First-principles data

Formula, Space group, Case, Theory, Remark, Result
CaAl4S7, #31, "S_i defect, growth conditions most conducive to defect formation", r2SCAN with HSE06 band edges, further charges may be stable, E_form at the VBM (q = +3) -1.38 eV; E_form at the VBM (q = +2) -1.39 eV; E_form at the VBM (q = +1) -0.04 eV; E_form at the VBM (q = 0) 1.24 eV; E_form at the VBM (q = -1) 4.26 eV; E_form at the VBM (q = -2) 6.60 eV
Tb3ONSe2, #12, "F_O defect, growth conditions most conducive to defect formation", r2SCAN with HSE06 band edges, further charges may be stable, E_form at the VBM (q = +1) -2.39 eV
h-BN, P63/mmc, "P on N's site, in the growth that favours it most", r2SCAN+rVV10 with HSE06 band edges, -, E_form at the VBM (q = +1) 2.91 eV; E_form at the VBM (q = 0) 3.63 eV; E_form at the VBM (q = -1) 8.48 eV; E_form at the VBM (q = -2) 13.96 eV
Cd4BeSe5, I-4, "Al on Be's site, in the growth that favours it most", r2SCAN+rVV10 with HSE06 band edges, -, E_form at the VBM (q = +1) -1.63 eV; E_form at the VBM (q = 0) 0.32 eV
monoclinic dibarium magnesium disilicate, -, "Mg_Ba defect, growth conditions most conducive to defect formation", r2SCAN with HSE06 band edges, -, E_form at the VBM (q = 0) 1.89 eV; E_form at the VBM (q = -1) 7.55 eV; E_form at the VBM (q = -2) 13.96 eV
BaCaZnP2, #36, "Al_Zn defect, growth conditions most conducive to defect formation", r2SCAN+rVV10 with HSE06 band edges, -, E_form at the VBM (q = +1) -0.83 eV; E_form at the VBM (q = 0) 0.34 eV
As2Se2S, C2/m, "Co on As's site, site 4i at 0.29 0 0.87, in the growth that favours it most", r2SCAN+rVV10 with HSE06 band edges, further charges may be stable, E_form at the VBM (q = +4) 1.24 eV; E_form at the VBM (q = +2) 1.12 eV; E_form at the VBM (q = +1) 0.91 eV; E_form at the VBM (q = 0) 0.30 eV; E_form at the VBM (q = -1) 1.00 eV; E_form at the VBM (q = -2) 1.91 eV
Pd3P2S8, P-3m1, "Cl on S's site, site 2d at 1/3 2/3 0.6, in the growth that favours it most", r2SCAN+rVV10 with HSE06 band edges, further charges may be stable, E_form at the VBM (q = +1) -0.55 eV; E_form at the VBM (q = 0) 1.43 eV; E_form at the VBM (q = -1) 3.24 eV
SrSc2(SeO3)4, #2, "La_Sr defect, growth conditions most conducive to defect formation", r2SCAN with HSE06 band edges, -, E_form at the VBM (q = +1) -1.81 eV; E_form at the VBM (q = 0) 1.95 eV; E_form at the VBM (q = -1) 4.83 eV; E_form at the VBM (q = -2) 8.88 eV; E_form at the VBM (q = -3) 12.65 eV
BaSi7P10, #1, "P_i defect, growth conditions most conducive to defect formation", r2SCAN with HSE06 band edges, further charges may be stable, E_form at the VBM (q = +3) -0.47 eV; E_form at the VBM (q = +2) 0.14 eV; E_form at the VBM (q = +1) 0.92 eV; E_form at the VBM (q = 0) 2.27 eV; E_form at the VBM (q = -1) 3.72 eV
Ba2GeP2, #14, "H_i defect, growth conditions most conducive to defect formation", r2SCAN+rVV10 with HSE06 band edges, further charges may be stable, E_form at the VBM (q = +1) 0.64 eV; E_form at the VBM (q = 0) 1.31 eV; E_form at the VBM (q = -1) 1.94 eV
MgHgTe2, #122, "Hg_Mg defect, growth conditions most conducive to defect formation", r2SCAN+rVV10 with HSE06 band edges, -, E_form at the VBM (q = +2) 0.13 eV; E_form at the VBM (q = +1) 0.25 eV; E_form at the VBM (q = 0) -0.01 eV; E_form at the VBM (q = -1) 2.37 eV